Calculated properties

C15 EuRh2 (100), terminated by a half-occupied layer of Eu over 2 Rh by r²SCAN → tensile surface stress τ averaged over in-plane directions 1.3 N/m
BaGa2Sb2 (space group Pnma), (201) surface, ending in Sb over Ba and Ga by r2SCAN+rVV10 → tensile surface stress τ averaged over in-plane directions 0.9 N/m
Pt7Zn12 (110) (space group Pbam, #55), terminated by Zn over Pt, a half-occupied layer of Zn, Pt, Zn, Pt, Zn, a half-occupied layer of Zn, PtZn2 and Zn by r²SCAN → tensile surface stress τ averaged over in-plane directions 0.3 N/m
Ba3Sc2O6 (101) (space group I4/mmm, #139), terminated by ScO over O by r²SCAN → tensile surface stress τ averaged over in-plane directions 1.7 N/m
CdAlAsSe (space group R3m), (11-20) surface, ending in CdAlAsSe over CdAlAsSe by r2SCAN+rVV10 → tensile surface stress τ averaged over in-plane directions 0.6 N/m
TiO (space group P-62m), (10-10) surface, ending in O over Ti by r²SCAN → tensile surface stress τ averaged over in-plane directions -1.5 N/m
δ-HfN (111), terminated by a half-occupied layer of Hf over N by r²SCAN → tensile surface stress τ averaged over in-plane directions 1.1 N/m
Heusler Co2ZrSn (100) (space group Fm-3m, #225), terminated by a half-occupied layer of Co over ZrSn by r²SCAN → tensile surface stress τ averaged over in-plane directions 1.4 N/m
SnNb5Se8 (31-3) (space group C2/m, #12), terminated by Nb (out of NbSe2) over Se, Se, 2 Se (out of NbSe2) and SnNb3 by r²SCAN → tensile surface stress τ averaged over in-plane directions 0.3 N/m
In2GeTe (110) (space group I-42d, #122), terminated by In over GeTe by r2SCAN+rVV10 → tensile surface stress τ averaged over in-plane directions 0.5 N/m
SrSmCuS3 (001) (space group Pnma, #62), terminated by a half-occupied layer of Sr over S by r²SCAN (remark: 4f levels left out) → tensile surface stress τ averaged over in-plane directions -0.4 N/m
Zr3Cu4Si6 (107) (space group I4/mmm, #139), terminated by Cu over ZrSi by r²SCAN → tensile surface stress τ averaged over in-plane directions 0.5 N/m
CeNiAl4 (001) (space group Cmcm, #63), terminated by a half-occupied layer of Al over Al and CeNiAl by r²SCAN → tensile surface stress τ averaged over in-plane directions 0.9 N/m
KH2PO2 (001) (space group C2/c, #15), terminated by H over O by r²SCAN → tensile surface stress τ averaged over in-plane directions 0.1 N/m
La6Ir2O (001) (space group P2_1/c, #14), terminated by a half-occupied layer of O over 2 La by r²SCAN → tensile surface stress τ averaged over in-plane directions 0.2 N/m
Sr5Nb5O17 (100) (space group Pnnm, #58), terminated by O (out of 5 O) over 4 O (out of 5 O) and O by r²SCAN → tensile surface stress τ averaged over in-plane directions 1.2 N/m
bowieite (Rh2S3), (001) face, terminated by a half-occupied layer of S over S and Rh by r²SCAN → tensile surface stress τ averaged over in-plane directions 1.3 N/m
LaRh2Ge2 (space group I4/mmm), (001) surface, ending in half a plane of La over Ge by r²SCAN → tensile surface stress τ averaged over in-plane directions 0.7 N/m